Ga2MgSiAs4 [I-42m] / AM05 / conventional cell volume (16 atoms): 371.0 Å³